Ag3Al4 (space group R3, rhombohedral), neutral native Al interstitial (Al_i), 28-atom cell, Al-rich by mBEEF (remark: doubtful: it includes the strain energy of another functional's geometry) → formation energy 1.86 eV